r2SCAN+rVV10, harmonic, at constant volume gives RbRh2Sb2 [I4/mmm] a harmonic heat capacity at 298 K by r2SCAN of 119.0 J/(mol K).
r2SCAN, quasi-harmonic to first order, at constant pressure, with the electrons' part, if any predicts that rhombohedral LuPuO4 [R-3m] has a heat capacity at constant pressure at 300 K by r2SCAN of 121.8 J/(mol K).
r2SCAN predicts that tetragonal Sc4NiIn3 [P4/mmm] has an energy above hull of 37 meV/atom, a cohesive energy of 4.03 eV/atom, a states at Fermi level of 0.53 per eV per atom, an unenhanced Sommerfeld coefficient of 10.00 mJ/(mol K²) and a density of 5.86 g/cm³.
r2SCAN+rVV10 predicts that Th3P4-type Th3Sb4 has a vibrational entropy (50 K) of 47.6 J/(mol K), a vibrational entropy (100 K) of 129.5 J/(mol K), a vibrational entropy (200 K) of 238.0 J/(mol K), a vibrational entropy (298 K) of 305.2 J/(mol K), a vibrational entropy (600 K) of 426.3 J/(mol K) and a vibrational entropy (1000 K) of 514.5 J/(mol K).